* rhombohedral MoNb₄Se₁₀ (No. 160): r²SCAN+rVV10 mean Bader effective charge Q_B of Nb 1.52 e, mean Bader effective charge Q_B of Mo 1.10 e, mean Bader effective charge Q_B of Se -0.72 e
* rhombohedral BiTiPb₂Se₆ (No. 148): PBEsol near-Fermi-level density of states (DOS, window half-width ≈ 0.2 eV) 0.510 states/eV per atom